Crystal; Space group; Theory; Cell volume V [Å³]; Number of formula units Z
Hf3Ti3Ru4Ir2; P4/mmm; HSEsol; 184.7; 1